Computed values

According to DFT-r2SCAN, BaPd2SnP [P4/nmm] has a reflectivity at 450 nm of 20 %, a reflectivity at 550 nm of 58 %, a reflectivity at 633 nm of 62 % and a reflectivity at 650 nm of 62 %.

According to DFT-r2SCAN, MgAl2TeO6 [C2/c] has a high-frequency edge of the phonon DOS of 962 cm⁻¹, a frequency of the highest longitudinal optical (LO) mode at the Γ point of 962 cm⁻¹, an average phonon frequency of 424 cm⁻¹, a TD derived from the average phonon frequency of 813 K, a largest phonon DOS gap of 44 cm⁻¹ and a ZPE of 78.8 meV per atom.